Calculated properties

## (110) LaAuZn3 surface (space group Cmcm, #63), terminated by Au over La
r2SCAN results
mean in-plane tensile surface stress: 0.3 N/m

## La4N2S3 (space group Pnnm), (101) surface, ending in S (out of LaS) over La (out of LaS) and La
r2SCAN results
mean in-plane tensile surface stress: 0.0 N/m

## (0001) Gd6BiO12 surface (space group R-3, #148), terminated by 3 O over 3 O and 3 Gd
r2SCAN results
mean in-plane tensile surface stress: 1.9 N/m

## Tl (space group Im-3m), (100) surface, ending in Tl over Tl
r2SCAN results
mean in-plane tensile surface stress: 0.2 N/m

## (100) V5S4 surface (space group I4/m, #87), terminated by S over V
r2SCAN results
mean in-plane tensile surface stress: -1.2 N/m

## (210) VCoSi surface (space group Pnma, #62), terminated by Si over V
r2SCAN results
mean in-plane tensile surface stress: 1.5 N/m

## (01-12) delafossite CoPdO2 surface, terminated by O over CoPd
r²SCAN+U results
mean in-plane tensile surface stress: 1.1 N/m

## (111) vacancy-ordered double perovskite Cs2SnCl6 surface, terminated by CsCl3 over Sn
r²SCAN+rVV10 results
mean in-plane tensile surface stress: 0.1 N/m

## (110) A15 Nb3Sb surface, terminated by half a plane of Sb over Nb
r2SCAN results
mean in-plane tensile surface stress: 2.7 N/m

## (311) Y2CuO4 surface (space group Cmce, #64), terminated by half a plane of O over 2 O and O
r2SCAN results
mean in-plane tensile surface stress: 2.2 N/m

## (0001) Co3GaGe2 surface (space group P6/mmm, #191), terminated by half a plane of Ge over Co3Ga
r2SCAN results
mean in-plane tensile surface stress: 2.6 N/m

## (110) L12 YIn3 surface, terminated by half a plane of YIn over 2 In
r2SCAN results
mean in-plane tensile surface stress: 1.6 N/m

## (10-11) Hf2NbC3 surface (space group P-3m1, #164), terminated by half a plane of Nb over C
r2SCAN results
mean in-plane tensile surface stress: 1.0 N/m

## (10-2) Cs6Cr2O7 surface (space group P21/c, #14), terminated by CsO over Cs
r²SCAN+U results
remark: The ionisation energy lies outside the usual range, so it may be wrong
mean in-plane tensile surface stress: 0.5 N/m

## (100) B2 RhAl surface (space group Pm-3m, #221), terminated by half a plane of Al over Rh
r2SCAN results
mean in-plane tensile surface stress: 2.9 N/m

## (10-10) SmPdP surface (space group P63/mmc, #194), terminated by half a plane of Sm over PdP
r2SCAN results
mean in-plane tensile surface stress: -0.5 N/m